Calculated properties

Crystal, Symmetry, Functional, Result
trigonal GaNi6Zr2, P-3m1, r2SCAN meta-GGA, worst-axis resistivity scaling figure of merit ρ0 × λ 16.7 ×10⁻¹⁶ Ω m²
orthorhombic Al5GaV6, Immm, r2SCAN meta-GGA, worst-axis resistivity scaling figure of merit ρ0 × λ 34.2 ×10⁻¹⁶ Ω m²
hexagonal Mn6ZrSi6, P6/mmm, r2SCAN meta-GGA, worst-axis resistivity scaling figure of merit ρ0 × λ 48.3 ×10⁻¹⁶ Ω m²
Zr3Mn2Pt, P4/mmm, r2SCAN meta-GGA, worst-axis resistivity scaling figure of merit ρ0 × λ 71.4 ×10⁻¹⁶ Ω m²
orthorhombic AuSc5Sb2, Pbam, r2SCAN meta-GGA, worst-axis resistivity scaling figure of merit ρ0 × λ 39.4 ×10⁻¹⁶ Ω m²; spin polarization of the current -5 %
hexagonal Sn2Al3IrLa3, P-62m, r2SCAN meta-GGA, worst-axis resistivity scaling figure of merit ρ0 × λ 45.0 ×10⁻¹⁶ Ω m²
tetragonal Ga5Ir3, P-4n2, r2SCAN meta-GGA, worst-axis resistivity scaling figure of merit ρ0 × λ 155 ×10⁻¹⁶ Ω m²
hexagonal In2CoSc3Y3, P-62m, r2SCAN meta-GGA, worst-axis resistivity scaling figure of merit ρ0 × λ 44.2 ×10⁻¹⁶ Ω m²; spin polarization of the current 8 %
monoclinic In5Ag4, C2/m, r2SCAN meta-GGA, worst-axis resistivity scaling figure of merit ρ0 × λ 15.3 ×10⁻¹⁶ Ω m²
trigonal Fe8W3Zr, P3m1, r2SCAN meta-GGA, worst-axis resistivity scaling figure of merit ρ0 × λ 21.2 ×10⁻¹⁶ Ω m²; spin polarization of the current -25 %
HfZrPdCu, Amm2, r2SCAN meta-GGA, worst-axis resistivity scaling figure of merit ρ0 × λ 21.8 ×10⁻¹⁶ Ω m²
ScTiPt2Cu2Al2, P-4m2, r2SCAN meta-GGA, worst-axis resistivity scaling figure of merit ρ0 × λ 16.9 ×10⁻¹⁶ Ω m²
Ti2V5W5, P3m1, r2SCAN meta-GGA, worst-axis resistivity scaling figure of merit ρ0 × λ 10.1 ×10⁻¹⁶ Ω m²; spin polarization of the current 26 %
Ti2PtZn2, I4/mmm, r2SCAN meta-GGA, worst-axis resistivity scaling figure of merit ρ0 × λ 13.0 ×10⁻¹⁶ Ω m²
BaAu4In6, P-6m2, r2SCAN meta-GGA, worst-axis resistivity scaling figure of merit ρ0 × λ 23.3 ×10⁻¹⁶ Ω m²
tetragonal NbSc3, I4/mmm, r2SCAN meta-GGA, worst-axis resistivity scaling figure of merit ρ0 × λ 28.9 ×10⁻¹⁶ Ω m²